Calculated properties

With DFT-r2SCAN, we obtain for Nb5Co4Ru2Pt [Imm2] (remark: doubtful: the cell and its end members may not have kept one structure) a formation energy referenced to the Immm phases of Nb5Ru6Pt and Nb5Co6Pt of -8.573 meV per atom.